Computed values

[HSE06 with spin-orbit coupling] (NO2)SbF6 (space group Cmmm): spin splitting at the bottom of the conduction band with the HSE06 hybrid functional = 0.000 meV, HSE06 band gap including spin-orbit coupling = 5.76 eV, valence-band-edge spin splitting calculated with HSE06 = 0.000 meV, HSE06 k-linear spin-splitting coefficient at the VBM = 0.00 eV Å, HSE06 k-linear spin-splitting coefficient at the CBM = 0.00 eV Å, HSE06+SOC band gap indirectness (E_dir − Eg) = 0.06 eV